Simulation summary

compound  symmetry  theory  remark  magnetic moment [Bohr magnetons per atom]
Y2NiBC2  P4/nmm  r²SCAN  -  0.0
As2Li4Sr  R-3m, No. 166  r²SCAN  -  0.0
Li2HPO4  P21  r²SCAN  -  0.0
O9SeThV2  Pbcm, No. 57  r²SCAN  -  0.0
BBa2C3N3  R3m, No. 160  PBEsol  -  0.0
antimony telluroiodide (SbTeI)  C2/m, No. 12  r2SCAN+D4  -  0.0
Cd2F5Na  C2/c, No. 15  r²SCAN  -  0.0
CoH6MgNa  F-43m, No. 216  PBEsol  -  0.0
MoO3·H2O  Cc  r2SCAN+D4  -  0.0
Ir2SnY2  P4/mbm, No. 127  r²SCAN  -  0.0
FeTa2V3  P63/mmc, No. 194  r²SCAN  -  0.1
ClHMnO  Pnma, No. 62  r2SCAN+U+rVV10  -  0.0
Ta2WOs5B2  P4/mbm  PBE  -  0.0
Ba2BiScO6  Fm-3m  r²SCAN  -  0.0
double perovskite cesium sodium bismuth chloride  -  r2SCAN+rVV10  -  0.0
InNa2Te4Tl  I-4, No. 82  HSE06  -  0.0
NdMg2Pt3In3  Amm2  r²SCAN  4f moments left out  0.0
Cl6ILi  R-3, No. 148  r2SCAN+rVV10  -  0.0
manganese tribromide (MnBr3)  P-31m, No. 162  r2SCAN+rVV10  -  1.0
B4Ca2Ir5  Fmmm, No. 69  PBE  -  0.0
AlCsHg2S4  C2221, No. 20  r²SCAN  -  0.0
AsGeO6Y  P312, No. 149  HSE06  -  0.0
NaNb3O9Zn  Cc, No. 9  PBE0  -  0.0
Li2Mn2Te8Y3  P-3m1, No. 164  PBE  -  0.6
NaTaWH6  F-43m  r²SCAN  -  0.0
Ag2LaMg2  I4/mmm, No. 139  r²SCAN  -  0.0
B2ScTc  Amm2, No. 38  PBE  -  0.0
Na2(OH)2·3H2O  P2  r2SCAN+rVV10  -  0.0
cubic double perovskite barium magnesium tungstate  -  r²SCAN  -  0.0
OTi3Zn  Pm-3m, No. 221  r²SCAN  -  0.0
CuLiS  R3, No. 146  HSE06  -  0.0
Cl4LiOTa  I-4, No. 82  r2SCAN+rVV10  -  0.0